NiAl (nickel monoaluminide) [P6̄m2], same cell size and shape as AgAl
functional: GGA-PBE
calculated energy gap: 0.00 eV
measured: unstrained NiAl (CsCl structure, Pm-3m): band gap 0 eV (metallic, no gap)

La3Cu4Sn4 [Immm]
functional: r²SCAN
calculated energy gap: 0.00 eV